Simulation summary

HSE06 predicts that rutile nickelous fluoride (remark: not the ground state) has a cell volume of 67.63 Å³ and a number of atoms in the cell of 6. vdW-DF3-opt1 predicts that hexagonal CsIF2 (No. 194) has a cell volume of 250.2 Å³ and a number of formula units Z of 2. r2SCAN gives La9In3C2 (P4/mmm) a cell volume of 423.4 Å³ and a number of formula units Z of 1. PBEsol predicts that ZrHf3Si4 (Pmmm) has a cell volume of 137.0 Å³ and a number of formula units Z of 1. rVV10 predicts that ScOBr (Imma) has a cell volume (12 atoms) of 251.8 Å³. PET-OMAD-S (machine-learned potential) predicts that rhombohedral RuWN2 (No. 166) has a cell volume (hexagonal axes) of 116.4 Å³, a number of atoms in the cell of 12 and a volume per atom of 9.701 Å³. SevenNet-0 (machine-learned potential) gives orthorhombic Pt2NiAg2Cu7 (No. 47) a cell volume (Z = 1) of 160.0 Å³. r2SCAN gives famatinite Cu3SbS4 (I-42m) a cell volume (Z = 2) of 309.8 Å³ and a volume per atom of 19.36 Å³. r²SCAN+SOC gives monoclinic AgHg2TlSe2S2 (No. 8) a cell volume of 437.0 Å³ and a number of formula units Z of 2. r2SCAN predicts that Co3Ni2Ga3 (Pm) has a cell volume of 94.08 Å³ and a number of atoms in the cell of 8. PBEsol predicts that trigonal Zr2Ni4ZnAl (No. 164) has a cell volume (8 atoms) of 113.1 Å³ and a volume per atom of 14.14 Å³. rev-vdW-DF2 predicts that IrSiSe3 (R-3) has a cell volume (hexagonal axes) of 640.2 Å³ and a number of formula units Z of 6. r2SCAN predicts that tetragonal LiPbP (No. 129) has a cell volume of 123.7 Å³ and a number of atoms in the cell of 6. r2SCAN gives tetragonal ZrNbAs (No. 139) a cell volume of 221.4 Å³ and a number of formula units Z of 4. PBEsol predicts that orthorhombic TaNbC (No. 69) has a cell volume of 305.1 Å³ and a number of atoms in the cell of 24. r²SCAN+rVV10 predicts that monoclinic BiAsS4 (No. 4) has a cell volume (Z = 2) of 309.8 Å³. r²SCAN+D3(BJ) gives monoclinic VSSe (No. 8) a cell volume of 226.3 Å³, a number of formula units Z of 4 and a volume per atom of 18.86 Å³. r²SCAN+rVV10 predicts that C6H8N2O2S (P-1) has a cell volume (38 atoms) of 360.2 Å³. r²SCAN+rVV10 gives monoclinic TaSnTeS2Se (No. 8) a cell volume of 630.2 Å³, a number of atoms in the cell of 24 and a volume per atom of 26.26 Å³. SevenNet-l3i5 (machine-learned potential) predicts that monoclinic CdFeSSe (No. 8) (remark: doubtful) has a cell volume (Z = 2) of 197.4 Å³ and a volume per atom of 24.68 Å³. HSE06 predicts that orthorhombic NbSi (No. 62) has a cell volume of 121.6 Å³, a number of atoms in the cell of 8 and a volume per atom of 15.19 Å³. HISS predicts that HfMo5 (Cmmm) has a cell volume (Z = 2) of 192.9 Å³ and a volume per atom of 16.07 Å³. r²SCAN+rVV10 predicts that monoclinic Pt2SnVSe6 (No. 11) has a cell volume of 1739 Å³, a number of formula units Z of 8 and a volume per atom of 21.74 Å³. r²SCAN+D3 predicts that danburite (CaSi2B2O8) has a cell volume of 539.8 Å³ and a number of formula units Z of 4. EAM (force field) predicts that rhombohedral AuFe (No. 166) has a cell volume (hexagonal axes) of 84.93 Å³ and a number of formula units Z of 3. r2SCAN gives tetragonal ZrTiAl2 (No. 123) a cell volume of 71.12 Å³ and a number of formula units Z of 1. PET-MAD-S 1.6 (machine-learned potential) predicts that CdAlPSe (R3m) has a cell volume (hexagonal axes, 12 atoms) of 287.6 Å³. LDA predicts that TaTiN2 (Cmc21) has a cell volume of 158.6 Å³, a number of atoms in the cell of 16 and a volume per atom of 9.911 Å³. r²SCAN+rVV10 gives trigonal WMo3S6Te2 (No. 156) a cell volume (12 atoms) of 237.7 Å³. PBE predicts that orthorhombic YRe2SiC (No. 63) has a cell volume (20 atoms) of 313.1 Å³ and a volume per atom of 15.65 Å³. r²SCAN+U gives monoclinic FePtInO5 (No. 9) a cell volume of 369.9 Å³, a number of formula units Z of 4 and a volume per atom of 11.56 Å³. r²SCAN+rVV10 predicts that LiGaTe2 (P3m1) has a cell volume of 106.5 Å³, a number of formula units Z of 1 and a volume per atom of 26.61 Å³.